## Bi<sub>3</sub>TeBr<sub>7</sub> (P3m1)
HSE06 with spin-orbit coupling results
HSE06 lowest direct band gap minus fundamental band gap, both including spin–orbit coupling: 0.27 eV
valley splitting at the valence band maximum (HSE06): 160 meV